{"compound": "bismuth nickel oxide", "space_group": "P1̄, triclinic", "system": "temperature: 300", "method": "HSE06", "fraction of the scattering of heat-carrying phonons arising from four-phonon (4ph) processes in an HSE06 Boltzmann transport calculation at 300 K [%]": 15.8, "HSE06 BTE mean free path Λ_50 at 50% thermal conductivity accumulation at 300 K [nm]": 25.3}